According to DFT (r2SCAN), rhombohedral Zn₂Ca₂BaSi₂ (No. 166) has a wavelength (dip in reflectance) of 730 nm and a reflectance (dip in reflectance) of 34 %. At the DFT (r2SCAN) level, orthorhombic Pt₂Pd₂La₃Ge₄ (No. 71) shows a wavelength (dip in reflectance) of 420 nm and a reflectance (dip in reflectance) of 35 %. According to DFT (r2SCAN), Sc3Ru3Ge2As (P-62m) has a wavelength (dip in reflectance) of 530 nm and a reflectance (dip in reflectance) of 46 %. According to DFT (r2SCAN), rhombohedral Al₆AuPdBa₂ (No. 166) has a wavelength (dip in reflectance) of 480 nm and a reflectance (dip in reflectance) of 53 %.